Calculated properties

crystal	space group	functional	remark	magnetic moment [μB per formula unit]
InCrF5	Immm, orthorhombic	r2SCAN+U	-	0.00
ScTi2Sn	Cmcm	r2SCAN	-	0.00
ScMn2In4	I4/mmm	MS-B86bl	another spin order may be lower	6.73
SrLuFe2O5	P4/mmm, tetragonal	r2SCAN+rVV10	another spin order may be lower	8.45
BaLaAlTiO6	P42/mmc, tetragonal	r2SCAN	-	0.00
RaGaSi5	Pnma, orthorhombic	r2SCAN	-	0.00
Ti3Pd4Sb4	Pm, monoclinic	r2SCAN	-	0.00
Nb3GaGe	Pmc21, orthorhombic	r2SCAN	-	0.00